At the r2SCAN level, MoCr5Rh6 (P2/m) shows a Drude plasma energy ħΩ_p of 3.52 eV, a root mean square (RMS) electron velocity on the Fermi surface of 2.70 ×10⁵ m/s, a bulk resistivity × electron mean free path of 12.7 ×10⁻¹⁶ Ω m², a min. plasma freq. of 3.13 eV, a largest principal plasma frequency of 3.72 eV and an electrical resistivity times electron mean free path (ρ·λ) for transport along the best axis of 11.3 ×10⁻¹⁶ Ω m². At the r2SCAN level, B2 NiGa (Pm-3m) shows a Drude plasma energy ħΩ_p of 7.42 eV, a root mean square (RMS) electron velocity on the Fermi surface of 7.90 ×10⁵ m/s and a bulk resistivity × electron mean free path of 7.13 ×10⁻¹⁶ Ω m². According to r2SCAN, PaIrPd2 (P4/mmm) has a Drude plasma energy ħΩ_p of 0.81 eV, a root mean square (RMS) electron velocity on the Fermi surface of 1.49 ×10⁵ m/s, a bulk resistivity × electron mean free path of 124 ×10⁻¹⁶ Ω m², a min. plasma freq. of 0.79 eV, a largest principal plasma frequency of 0.83 eV and an electrical resistivity times electron mean free path (ρ·λ) for transport along the best axis of 99.1 ×10⁻¹⁶ Ω m². According to r2SCAN, TiNiP (P21/m) has a Drude plasma energy ħΩ_p of 1.76 eV, a root mean square (RMS) electron velocity on the Fermi surface of 1.39 ×10⁵ m/s, a bulk resistivity × electron mean free path of 24.5 ×10⁻¹⁶ Ω m², a min. plasma freq. of 1.60 eV, a largest principal plasma frequency of 1.88 eV and an electrical resistivity times electron mean free path (ρ·λ) for transport along the best axis of 21.9 ×10⁻¹⁶ Ω m². According to r2SCAN, CaLaPt2Zn2 (P-3m1) has a Drude plasma energy ħΩ_p of 4.28 eV, a root mean square (RMS) electron velocity on the Fermi surface of 4.86 ×10⁵ m/s, a bulk resistivity × electron mean free path of 15.2 ×10⁻¹⁶ Ω m², a min. plasma freq. of 3.52 eV, a largest principal plasma frequency of 4.61 eV and an electrical resistivity times electron mean free path (ρ·λ) for transport along the best axis of 13.7 ×10⁻¹⁶ Ω m². According to r2SCAN, CaAuSi (P63/mmc) has a Drude plasma energy ħΩ_p of 5.18 eV, a root mean square (RMS) electron velocity on the Fermi surface of 7.33 ×10⁵ m/s, a bulk resistivity × electron mean free path of 15.4 ×10⁻¹⁶ Ω m², a min. plasma freq. of 3.38 eV, a largest principal plasma frequency of 5.88 eV and an electrical resistivity times electron mean free path (ρ·λ) for transport along the best axis of 12.9 ×10⁻¹⁶ Ω m². At the r2SCAN level, YSc12Zr5 (C2/m) shows a Drude plasma energy ħΩ_p of 2.14 eV, a root mean square (RMS) electron velocity on the Fermi surface of 2.05 ×10⁵ m/s, a bulk resistivity × electron mean free path of 25.1 ×10⁻¹⁶ Ω m², a min. plasma freq. of 1.12 eV, a largest principal plasma frequency of 2.49 eV and an electrical resistivity times electron mean free path (ρ·λ) for transport along the best axis of 18.5 ×10⁻¹⁶ Ω m². At the r2SCAN level, Mn3SnC (Pm-3m) shows a Drude plasma energy ħΩ_p of 2.51 eV, a root mean square (RMS) electron velocity on the Fermi surface of 2.05 ×10⁵ m/s and a bulk resistivity × electron mean free path of 17.8 ×10⁻¹⁶ Ω m². At the r2SCAN level, Sc2PdPt2Zn (Ibam) shows a Drude plasma energy ħΩ_p of 3.06 eV, a root mean square (RMS) electron velocity on the Fermi surface of 3.62 ×10⁵ m/s, a bulk resistivity × electron mean free path of 20.5 ×10⁻¹⁶ Ω m², a min. plasma freq. of 2.39 eV, a largest principal plasma frequency of 3.53 eV and an electrical resistivity times electron mean free path (ρ·λ) for transport along the best axis of 15.7 ×10⁻¹⁶ Ω m². According to r2SCAN+rVV10, KCePuS4 (Imma) has a Drude plasma energy ħΩ_p of 0.20 eV, a root mean square (RMS) electron velocity on the Fermi surface of 0.14 ×10⁵ m/s, a bulk resistivity × electron mean free path of 219 ×10⁻¹⁶ Ω m², a min. plasma freq. of 0.12 eV, a largest principal plasma frequency of 0.29 eV and an electrical resistivity times electron mean free path (ρ·λ) for transport along the best axis of 123 ×10⁻¹⁶ Ω m². According to r2SCAN, Hf6CrSb2 (P-62m) has a Drude plasma energy ħΩ_p of 2.75 eV, a root mean square (RMS) electron velocity on the Fermi surface of 3.42 ×10⁵ m/s, a bulk resistivity × electron mean free path of 23.3 ×10⁻¹⁶ Ω m², a min. plasma freq. of 1.68 eV, a largest principal plasma frequency of 4.13 eV and an electrical resistivity times electron mean free path (ρ·λ) for transport along the best axis of 10.4 ×10⁻¹⁶ Ω m². According to r2SCAN, LaY2Co6 (P6/mmm) has a Drude plasma energy ħΩ_p of 2.10 eV, a root mean square (RMS) electron velocity on the Fermi surface of 3.49 ×10⁵ m/s, a bulk resistivity × electron mean free path of 41.5 ×10⁻¹⁶ Ω m², a min. plasma freq. of 1.24 eV, a largest principal plasma frequency of 2.42 eV and an electrical resistivity times electron mean free path (ρ·λ) for transport along the best axis of 32.6 ×10⁻¹⁶ Ω m². At the r2SCAN level, PtCu5Au6 (Immm) shows a Drude plasma energy ħΩ_p of 6.91 eV, a root mean square (RMS) electron velocity on the Fermi surface of 9.81 ×10⁵ m/s, a bulk resistivity × electron mean free path of 10.5 ×10⁻¹⁶ Ω m², a min. plasma freq. of 6.75 eV, a largest principal plasma frequency of 7.08 eV and an electrical resistivity times electron mean free path (ρ·λ) for transport along the best axis of 10.0 ×10⁻¹⁶ Ω m². At the r2SCAN level, Sr3Ag4Ge2 (C2/m) shows a Drude plasma energy ħΩ_p of 2.78 eV, a root mean square (RMS) electron velocity on the Fermi surface of 4.00 ×10⁵ m/s, a bulk resistivity × electron mean free path of 31.8 ×10⁻¹⁶ Ω m², a min. plasma freq. of 0.87 eV, a largest principal plasma frequency of 3.46 eV and an electrical resistivity times electron mean free path (ρ·λ) for transport along the best axis of 19.4 ×10⁻¹⁶ Ω m². According to r2SCAN, Ti4Fe3Pt (P4/mmm) has a Drude plasma energy ħΩ_p of 4.40 eV, a root mean square (RMS) electron velocity on the Fermi surface of 4.39 ×10⁵ m/s, a bulk resistivity × electron mean free path of 12.1 ×10⁻¹⁶ Ω m², a min. plasma freq. of 4.34 eV, a largest principal plasma frequency of 4.52 eV and an electrical resistivity times electron mean free path (ρ·λ) for transport along the best axis of 11.3 ×10⁻¹⁶ Ω m². At the r2SCAN level, MgAgSn2 (P4/mmm) shows a Drude plasma energy ħΩ_p of 7.81 eV, a root mean square (RMS) electron velocity on the Fermi surface of 12.4 ×10⁵ m/s, a bulk resistivity × electron mean free path of 10.7 ×10⁻¹⁶ Ω m², a min. plasma freq. of 7.46 eV, a largest principal plasma frequency of 7.98 eV and an electrical resistivity times electron mean free path (ρ·λ) for transport along the best axis of 10.4 ×10⁻¹⁶ Ω m². At the r2SCAN level, YSc2MgIn4 (R-3m) shows a Drude plasma energy ħΩ_p of 3.89 eV, a root mean square (RMS) electron velocity on the Fermi surface of 4.88 ×10⁵ m/s, a bulk resistivity × electron mean free path of 16.9 ×10⁻¹⁶ Ω m², a min. plasma freq. of 3.78 eV, a largest principal plasma frequency of 4.08 eV and an electrical resistivity times electron mean free path (ρ·λ) for transport along the best axis of 15.2 ×10⁻¹⁶ Ω m². According to r2SCAN+rVV10, Sn4AsSe3 (I4/mmm) has a Drude plasma energy ħΩ_p of 3.87 eV, a root mean square (RMS) electron velocity on the Fermi surface of 6.58 ×10⁵ m/s, a bulk resistivity × electron mean free path of 23.4 ×10⁻¹⁶ Ω m², a min. plasma freq. of 2.87 eV, a largest principal plasma frequency of 4.28 eV and an electrical resistivity times electron mean free path (ρ·λ) for transport along the best axis of 19.6 ×10⁻¹⁶ Ω m². At the r2SCAN level, Hf3NbZn12 (P4/mmm) shows a Drude plasma energy ħΩ_p of 4.18 eV, a root mean square (RMS) electron velocity on the Fermi surface of 4.41 ×10⁵ m/s, a bulk resistivity × electron mean free path of 13.9 ×10⁻¹⁶ Ω m², a min. plasma freq. of 3.62 eV, a largest principal plasma frequency of 4.44 eV and an electrical resistivity times electron mean free path (ρ·λ) for transport along the best axis of 12.0 ×10⁻¹⁶ Ω m². According to r2SCAN, AgIn3 (R-3m) has a Drude plasma energy ħΩ_p of 7.85 eV, a root mean square (RMS) electron velocity on the Fermi surface of 12.3 ×10⁵ m/s, a bulk resistivity × electron mean free path of 10.3 ×10⁻¹⁶ Ω m², a min. plasma freq. of 6.13 eV, a largest principal plasma frequency of 8.58 eV and an electrical resistivity times electron mean free path (ρ·λ) for transport along the best axis of 8.82 ×10⁻¹⁶ Ω m². At the r2SCAN level, La2NiAg2 (C2/m) shows a Drude plasma energy ħΩ_p of 2.81 eV, a root mean square (RMS) electron velocity on the Fermi surface of 3.61 ×10⁵ m/s, a bulk resistivity × electron mean free path of 24.1 ×10⁻¹⁶ Ω m², a min. plasma freq. of 2.33 eV, a largest principal plasma frequency of 3.30 eV and an electrical resistivity times electron mean free path (ρ·λ) for transport along the best axis of 17.9 ×10⁻¹⁶ Ω m². At the r2SCAN level, La3Au2Zn9 (Immm) shows a Drude plasma energy ħΩ_p of 3.33 eV, a root mean square (RMS) electron velocity on the Fermi surface of 3.86 ×10⁵ m/s, a bulk resistivity × electron mean free path of 19.3 ×10⁻¹⁶ Ω m², a min. plasma freq. of 2.90 eV, a largest principal plasma frequency of 4.02 eV and an electrical resistivity times electron mean free path (ρ·λ) for transport along the best axis of 13.9 ×10⁻¹⁶ Ω m². According to r2SCAN, MgAgZnGa2 (Cmcm) has a Drude plasma energy ħΩ_p of 6.67 eV, a root mean square (RMS) electron velocity on the Fermi surface of 10.4 ×10⁵ m/s, a bulk resistivity × electron mean free path of 12.4 ×10⁻¹⁶ Ω m², a min. plasma freq. of 5.58 eV, a largest principal plasma frequency of 7.55 eV and an electrical resistivity times electron mean free path (ρ·λ) for transport along the best axis of 10.3 ×10⁻¹⁶ Ω m². According to r2SCAN, MgMn3Pd4 (Fmmm) has a Drude plasma energy ħΩ_p of 2.92 eV, a root mean square (RMS) electron velocity on the Fermi surface of 5.43 ×10⁵ m/s, a bulk resistivity × electron mean free path of 33.9 ×10⁻¹⁶ Ω m², a min. plasma freq. of 2.73 eV, a largest principal plasma frequency of 3.21 eV and an electrical resistivity times electron mean free path (ρ·λ) for transport along the best axis of 29.7 ×10⁻¹⁶ Ω m².